{"formula": "Ag1 In2 Yb1", "sg": "Cmcm, #63", "xc": "HSE06", "unit cell volume [Å³]": 393.0, "number of formula units Z": 4}